Simulation summary

Crystal, Symmetry, Functional, Volume of the unit cell [Å³], Number of formula units Z
tetragonal URuGa5, #123, DFT-PBEsol, 122.7, 1